When Hf2AuSi2 (P4/mbm) is calculated with MACE-MPA-0 (machine-learned potential), the conventional cell volume (10 atoms) is 171.1 Å³. When CaMgInGa (F-43m) is calculated with DFT-r2SCAN, the conventional cell volume (16 atoms) is 372.0 Å³. We ran r2SCAN+rVV10 on CsAuI₂Br (No. 139) and found that its conventional cell volume (Z = 4) is 761.2 Å³ and its volume per atom is 38.06 Å³. We ran MACE-MPA-0 (machine-learned potential) on ReCoSi (No. 189) and found that its conventional cell volume is 108.6 Å³ and its number of formula units Z is 3. When La₄AgZn₂Al (No. 166) is calculated with DFT-PBEsol, the conventional cell volume (hexagonal axes) is 619.7 Å³, the number of atoms in the cell is 24 and the volume per atom is 25.82 Å³. When RuOF₃ (No. 36) is calculated with r2SCAN+rVV10, the conventional cell volume is 283.4 Å³ and the number of formula units Z is 4. We ran DFT-PBEsol on CoNi7Si8 (P-1) and found that its conventional cell volume is 376.3 Å³ and its number of atoms in the cell is 32. When ordered Zr₀.₅Ti₀.₅Se₂ (No. 10) is calculated with PBE+D3(BJ), the conventional cell volume is 134.1 Å³ and the number of atoms in the cell is 6. When Ba₂YbTaO₆ (No. 225) is calculated with DFT-PBE, the conventional cell volume (Z = 4) is 607.2 Å³ and the volume per atom is 15.18 Å³. When zinc blende ZnS (F-43m) is calculated with DFT (LDA), the conventional cell volume is 149.4 Å³ and the number of atoms in the cell is 8. When SrCaIr₃Rh (No. 160) is calculated with OFR2, the conventional cell volume (hexagonal axes) is 326.4 Å³ and the number of atoms in the cell is 18. When Pb₂TmSbO₆ (No. 148) is calculated with DFT-HSE06, the conventional cell volume (hexagonal axes, Z = 3) is 422.1 Å³.